Computed values

- Au2SeBr3 (#2): r2SCAN+rVV10 calculated Eg 0.35 eV